| Crystal | Space group | Case | Functional | Remark | Result |
|---|---|---|---|---|---|
| SnF4 | I4/mmm | electrons | HSE06 with spin–orbit coupling | - | highest power factor over relaxation time (300 K) 3.2 ×10¹⁰ W/(m K² s); highest power factor over relaxation time (600 K) 8.8 ×10¹⁰ W/(m K² s); highest power factor over relaxation time (900 K) 16 ×10¹⁰ W/(m K² s) |
| YPd<sub>2</sub>Bi | Fm-3m, no. 225 | electrons | r2SCAN with spin–orbit coupling | The undoped crystal's own electrons and holes change the coefficient by 10 μV/K or more up to 10²¹ per cm³ at 300 K, up to 10²¹ at 600 K and up to 10²¹ at 900 K, and the second set's often at heavier doping and lower temperature too. Those values, of which some even have their sign reversed, hang on the overlap, and on giving electrons and holes the same relaxation time. HSE06 gives these bands no gap | highest power factor over relaxation time (300 K) 1.8 ×10¹⁰ W/(m K² s); highest power factor over relaxation time (600 K) 3.8 ×10¹⁰ W/(m K² s); highest power factor over relaxation time (900 K) 5.7 ×10¹⁰ W/(m K² s) |
| RbBrF6 | R-3m | holes | HSE06 with spin–orbit coupling | The holes are so heavy that they may hop rather than move in bands, which the calculation assumes | highest power factor over relaxation time (300 K) 14 ×10¹⁰ W/(m K² s); highest power factor over relaxation time (600 K) 16 ×10¹⁰ W/(m K² s); highest power factor over relaxation time (900 K) 14 ×10¹⁰ W/(m K² s) |
| PdAs<sub>2</sub> | Pa-3, no. 205 | electrons | r2SCAN with spin–orbit coupling | The undoped crystal's own electrons and holes change the coefficient by 10 μV/K or more up to 10²¹ per cm³ at 300 K, up to 10²¹ at 600 K and up to 10²¹ at 900 K, and the second set's often at heavier doping and lower temperature too. Those values, of which some even have their sign reversed, hang on the overlap, and on giving electrons and holes the same relaxation time. r2SCAN can close a real gap. HSE06 gives these bands no gap | highest power factor over relaxation time (300 K) 3.3 ×10¹⁰ W/(m K² s); highest power factor over relaxation time (600 K) 8.3 ×10¹⁰ W/(m K² s); highest power factor over relaxation time (900 K) 9.5 ×10¹⁰ W/(m K² s) |
| wurtzite ZnS | P6<sub>3</sub>mc, no. 186 | holes | r2SCAN with spin–orbit coupling | - | highest power factor over relaxation time (300 K) 10 ×10¹⁰ W/(m K² s); highest power factor over relaxation time (600 K) 33 ×10¹⁰ W/(m K² s); highest power factor over relaxation time (900 K) 60 ×10¹⁰ W/(m K² s) |
| HfTi<sub>2</sub>Ni<sub>3</sub>PdAs<sub>4</sub> | Pm, no. 6 | holes | r2SCAN with spin–orbit coupling | The undoped crystal's own electrons and holes change the coefficient by 10 μV/K or more up to 10²⁰ per cm³ at 300 K, up to 10²¹ at 600 K and up to 10²¹ at 900 K, and the second set's often at heavier doping and lower temperature too. Those values, of which some even have their sign reversed, hang on the overlap, and on giving electrons and holes the same relaxation time. r2SCAN can close a real gap. HSE06 gives these bands no gap | highest power factor over relaxation time (300 K) 4.8 ×10¹⁰ W/(m K² s); highest power factor over relaxation time (600 K) 4.4 ×10¹⁰ W/(m K² s); highest power factor over relaxation time (900 K) 2.0 ×10¹⁰ W/(m K² s) |
| NH<sub>4</sub>NaPO<sub>3</sub>F·H<sub>2</sub>O | Pc, no. 7 | holes | r2SCAN with spin–orbit coupling | The holes are so heavy that they may hop rather than move in bands, which the calculation assumes | highest power factor over relaxation time (300 K) 3.6 ×10¹⁰ W/(m K² s); highest power factor over relaxation time (600 K) 2.4 ×10¹⁰ W/(m K² s); highest power factor over relaxation time (900 K) 1.7 ×10¹⁰ W/(m K² s) |
| ordered Hg<sub>0.25</sub>Zn<sub>0.75</sub>S | Pmn2<sub>1</sub>, no. 31 | electrons | HSE06 with spin–orbit coupling | - | highest power factor over relaxation time (300 K) 1.8 ×10¹⁰ W/(m K² s); highest power factor over relaxation time (600 K) 4.8 ×10¹⁰ W/(m K² s); highest power factor over relaxation time (900 K) 8.4 ×10¹⁰ W/(m K² s) |
| BaAg2MgV2O8 | P-3 | electrons | r2SCAN with spin–orbit coupling | The electrons are so heavy that they may hop rather than move in bands, which the calculation assumes | highest power factor over relaxation time (300 K) 11 ×10¹⁰ W/(m K² s); highest power factor over relaxation time (600 K) 11 ×10¹⁰ W/(m K² s); highest power factor over relaxation time (900 K) 9.9 ×10¹⁰ W/(m K² s) |
| LiSrBi | Pnma, no. 62 | holes | r2SCAN with spin–orbit coupling | The undoped crystal's own electrons and holes change the coefficient by 10 μV/K or more up to 10¹⁸ per cm³ at 600 K and up to 10¹⁹ at 900 K, and the second set's often at heavier doping and lower temperature too. Those values hang on the gap, and on giving electrons and holes the same relaxation time. r2SCAN usually makes a gap too narrow | highest power factor over relaxation time (300 K) 2.9 ×10¹⁰ W/(m K² s); highest power factor over relaxation time (600 K) 8.7 ×10¹⁰ W/(m K² s); highest power factor over relaxation time (900 K) 16 ×10¹⁰ W/(m K² s) |
| L21 Fe<sub>2</sub>NbAl | - | holes | r2SCAN with spin–orbit coupling | The undoped crystal's own electrons and holes change the coefficient by 10 μV/K or more up to 10¹⁸ per cm³ at 600 K and up to 10²⁰ at 900 K, and the second set's often at heavier doping and lower temperature too. Those values hang on the gap, and on giving electrons and holes the same relaxation time | highest power factor over relaxation time (with a coefficient of at least 100 microvolt per K, 300 K) 18 ×10¹⁰ W/(m K² s) |
| MgGeP<sub>2</sub> | P-4m2, no. 115 | holes | HSE06 with spin–orbit coupling | - | highest power factor over relaxation time (with a coefficient of at least 100 microvolt per K, 300 K) 39 ×10¹⁰ W/(m K² s) |